According to PET-MAD-S 1.6+D3(BJ) (machine-learned potential), orthorhombic Ga5N2P2As [Imm2, orthorhombic] has a cell volume (20 atoms) of 328.3 Å³.

According to rev-vdW-DF2, crednerite (CuMnO2) has a volume of the conventional unit cell of 91.84 Å³ and a number of atoms in the cell of 8.

At the r2SCAN+U level, monoclinic Mg3V2O5 [P2_1/m, monoclinic] shows a cell volume (Z = 2) of 192.6 Å³ and a volume per atom of 9.630 Å³.

At the DFT (r2SCAN) level, orthorhombic Pd2GaSn [Pmn2_1, orthorhombic] shows a cell volume V (Z = 2) of 140.6 Å³.

At the DFT (r2SCAN) level, orthorhombic Ho5In2Te2 [Cmce, orthorhombic] shows a conventional cell volume (Z = 4) of 1001 Å³.

According to r2SCAN+U, tetragonal K5Ni2O4F [I4/mmm, tetragonal] has a volume of the conventional unit cell (Z = 2) of 468.7 Å³ and a volume per atom of 19.53 Å³.

At the rSCAN level, RbCuGe2 [P42/mmc] shows a conventional cell volume (Z = 2) of 353.3 Å³.

At the HSE06+D3 level, orthorhombic elemental selenium [Cmcm, orthorhombic] shows a conventional cell volume (8 atoms) of 248.7 Å³.

According to DFT (r2SCAN), monoclinic lanthanum tungsten nitride [C2/c, monoclinic] has a volume of the conventional unit cell of 810.0 Å³ and a number of formula units Z of 8.

At the r2SCAN+rVV10 level, orthorhombic BaIn2Se4 [Pnma, orthorhombic] shows a unit cell volume of 748.2 Å³ and a number of formula units Z of 4.

According to DFT (r2SCAN), tetragonal RhIr5Al6 [P4/mmm, tetragonal] has a unit cell volume (12 atoms) of 160.6 Å³ and a volume per atom of 13.38 Å³.

At the r2SCAN+rVV10 level, orthorhombic ordered Sn0.25Si0.25Ge0.5 [Amm2, orthorhombic] shows a unit cell volume (16 atoms) of 395.9 Å³.

At the DFT (r2SCAN) level, rhombohedral Hf3MoN6 [R3, rhombohedral] shows a unit cell volume (hexagonal axes) of 738.6 Å³, a number of atoms in the cell of 60 and a volume per atom of 12.31 Å³.

At the DFT (r2SCAN) level, rhombohedral ordered K0.5Li0.5TaO3 [R32, rhombohedral] shows a unit-cell volume (hexagonal axes, 30 atoms) of 360.7 Å³.

At the PBE0 level, cubic potassium hexafluorobromate(V) [Fm-3m, cubic] shows a cell volume (Z = 4) of 749.1 Å³.

According to r2SCAN+rVV10, AgCu2ThCl8 [P-1] has a cell volume V (Z = 1) of 302.3 Å³.